r²SCAN+rVV10 run on monoclinic NbRb2I6 (C2/m) finished: Rb 4p electron count per atom (filled states) = 6.0, DOS-weighted average of E − E_VBM over occupied Rb 4p states = -11.05 eV, Nb 4d electron count per atom (filled states) = 3.9, DOS-weighted average of E − E_VBM over occupied Nb 4d states = -2.93 eV, I 5p electron count per atom (filled states) = 5.4, DOS-weighted average of E − E_VBM over occupied I 5p states = -2.39 eV
r²SCAN+rVV10 run on monoclinic BiCeK2S4 (P2/m) finished: effective mass of electrons = 0.51 m0
r²SCAN with HSE06 band edges run on rhombohedral ScCuO2, Cu-site Er, in the growth that favours it most finished: energy of formation for net charge +2 with the electron chemical potential at the VBM = 1.17 eV
HSE06+D3 run on monoclinic Bi2SSeI2 (Pm), two-dimensional crystal, 1 layer finished: energy of cleavage = 0.15 J m⁻²
DFT-HSE06 run on cubic HgMg3Se4 (P-43m) finished: optical permittivity ε_opt = 5.17, refractive index = 2.27, birefringence δ = 0.000, R (below Eg) = 0.151, αe = 29.7 Å³ per formula unit
DFT-HSE06 run on orthorhombic Ga2InN3 (Cmc2_1), (310) face, terminated by InGa2N2 over N, from the bulk band edges finished: surface ionisation energy = 6.09 eV
rVV10 run on orthorhombic HOF (P2_12_12_1) finished: lowest ω_opt(Γ) (< 0 if imaginary) = 76.75 cm-1
DFT-r2SCAN run on rhombohedral YKSSe (R3m) finished: harmonic average of the effective mass of holes over crystal directions = 0.556 m0
DFT-r2SCAN run on Pt4Cu (R-3m) finished: ⟨ε2^inter⟩ (800–2500 nm) = 50
r²SCAN+rVV10 run on BiAs (Fm-3m) finished: Bader volume averaged over Bi sites = 26.1 Å³, Bader volume averaged over As sites = 26.9 Å³
DD-RSH-CAM with spin-orbit coupling run on cubic RaPo (Fm-3m) finished: calculated DD-RSH-CAM direct–fundamental gap difference Eg,dir − Eg = 0.00 eV
r²SCAN+rVV10 run on monoclinic AuLa6Te5 (C2/m) finished: plasma frequency ωp = 1.91 eV, rms Fermi velocity ⟨v_F²⟩^(1/2) = 2.89 ×10⁵ m/s, resistivity–mean free path product (ρλ) = 42.6 ×10⁻¹⁶ Ω m², smallest principal plasma frequency = 1.79 eV, max. plasma freq. = 2.01 eV, ρλ along the most favorable axis = 37.5 ×10⁻¹⁶ Ω m²